Simulation summary

Ba2YGaS5 (space group Cmc21) | r2SCAN | refractive index na (E ∥ a) 2.328 | refractive index for light polarized along the b axis 2.230 | refractive index for light polarized along the c axis 2.226
Sb2TeS2 (space group R3m) | r²SCAN and r²SCAN+rVV10 | refractive index for light polarized perpendicular to the c axis 4.952 | refractive index for light polarized along the c axis 3.561
niobium(III) nitride (space group I4_1md) | r2SCAN | refractive index for light polarized perpendicular to the c axis 4.799 | refractive index for light polarized along the c axis 4.532
SrTa4O11 (space group P6322) | r2SCAN | refractive index for light polarized perpendicular to the c axis 2.164 | refractive index for light polarized along the c axis 2.226
zinc monoxide (space group P3m1) | r2SCAN | refractive index for light polarized perpendicular to the c axis 2.099 | refractive index for light polarized along the c axis 2.109 [lab value: ZnO (P63mc): refractive index = 1.96 (single crystal, along c, typical value); ZnO (zincite, P63mc): refractive index = 2.004 (at 589 nm, in the basal plane)]
beta-zinc metaphosphate | r2SCAN | index of refraction (polarization at polar angle 4° from z, azimuth 180° from x) 1.570 | refractive index for light polarized along the b axis 1.576 | index of refraction (polarization at polar angle 86° from z, azimuth 0° from x) 1.579 [lab value: ZnP2O6 (amorphous): refractive index = 1.526 (at 546.1 nm)]